DFT results

Compound & Symmetry & Functional & AMSET electron drift mobility at T = 900 K [cm2/V·s] & (S²σ)_max (n-type, T = 900 K, AMSET) [μW/(cm K²)] & S (AMSET, ne = 10¹⁹ cm⁻³, T = 900 K) [μV/K] & ZT at optimal n-type doping (T = 900 K, assumed κL) & Electron drift mobility along the second-best axis at T = 900 K from AMSET [cm2/V·s] & 1/τ_POP (electrons, pure crystal, 900 K) [per ps] \\
\hline
orthorhombic HgZn3S4 & Pmn2_1 & AMSET without the carriers' screening of phonons (r²SCAN's bands fitted to HSE06's, with spin-orbit coupling) & 39 & 3.6 & -234 & 0.27 & 39 & 192.5 \\